DFT results

DFT-r2SCAN predicts that orthorhombic Ta5NbMo6 (space group Immm) has a shear modulus of 79.5 GPa, a modulus of elasticity in tension of 215 GPa, a Poisson's ratio (μ) of 0.35, a crystallographic density D_x of 13.1 g/cm³, a bulk modulus −V(∂P/∂V) of 239 GPa and a universal anisotropic index of 0.52. r2SCAN+U gives cubic Ba2NiWO6 (space group Fm-3m) a shear modulus of 76.7 GPa, a modulus of elasticity in tension of 196 GPa, a Poisson's ratio (μ) of 0.27, a crystallographic density D_x of 7.70 g/cm³, a bulk modulus −V(∂P/∂V) of 145 GPa and a universal anisotropic index of 0.28. r2SCAN+rVV10 gives orthorhombic Sr2Bi3 (space group Immm) a shear modulus of 19.4 GPa, a modulus of elasticity in tension of 50.1 GPa, a Poisson's ratio (μ) of 0.29, a crystallographic density D_x of 7.60 g/cm³, a bulk modulus −V(∂P/∂V) of 39.3 GPa and a universal anisotropic index of 1.0. r2SCAN+rVV10 predicts that monoclinic C12H12Cu2O4S4 (space group P21/c) has a shear modulus of 11.8 GPa, a modulus of elasticity in tension of 29.4 GPa, a Poisson's ratio (μ) of 0.24, a crystallographic density D_x of 2.02 g/cm³, a bulk modulus −V(∂P/∂V) of 17.0 GPa and a universal anisotropic index of 4.9.